{"formula": "In4SnS8", "sg": "R3m", "xc": "r²SCAN", "V/N [Å3/atom]": 24}